Calculated properties

According to DFT (r2SCAN), Ni and Sn on each other's sites in L12 Ni3Sn (space group Pm-3m) (charge: 0) has a formation energy of a close antisite pair of 1.97 eV.
According to r²SCAN+rVV10, the interchange of one S atom and one Se atom in Bi2Se2S (space group R-3m, no. 166) (charge: 0) has a formation energy of a close antisite pair of 0.15 eV.
At the DFT (r2SCAN) level, the interchange of one La atom and one Si atom in G-lanthanum disilicate (space group P21/c, no. 14) (charge: 0) (remark: ends as another defect, in which an exchanged atom lies far from the site that it was given) shows a formation energy of a close antisite pair of 4.52 eV.
According to DFT (r2SCAN), the interchange of one Ga atom and one Zn atom in Ba2AgZn4Ga3 (space group P-4m2, no. 115) (charge: 0) has a formation energy of a close antisite pair of 0.00 eV.
According to DFT (r2SCAN), the interchange of one Ni atom and one Rh atom in Ni2Rh4Sn2B (space group I4/mmm, no. 139) (charge: 0) has a formation energy of a close antisite pair of 0.17 eV.